DFT results

## MgSnP$_2$ (space group P-4m2, tetragonal)
r²SCAN results
unit cell volume (Z = 1): 99.60 Å³

## Li2WO4 (space group P2/c)
HSE06 results
cell volume V (Z = 2): 148.8 Å³

## NaBiZr$_2$O$_6$ (space group Imm2, orthorhombic)
MACE-MPA-0 (machine-learned potential) results
cell volume V (20 atoms): 278.6 Å³

## Ca4Au4As3P (space group Fmm2)
AM05 results
unit cell volume: 1050 Å³
number of formula units Z: 4

## MgTe (space group Fm-3m)
PBEsol results
unit-cell volume (8 atoms): 206.0 Å³
volume per atom: 25.75 Å³

## Ta3Zr2CN4 (space group P3m1)
r2SCAN+SOC results
unit cell volume: 114.8 Å³
number of formula units Z: 1
volume per atom: 11.48 Å³

## Li$_2$AgBi (space group Fm-3m, cubic)
PET-OMat-S (machine-learned potential) results
unit cell volume (16 atoms): 307.8 Å³

## SnAu$_2$InBi (space group P3m1, trigonal)
PET-MAD-S 1.6 (machine-learned potential) results
unit cell volume (10 atoms): 278.7 Å³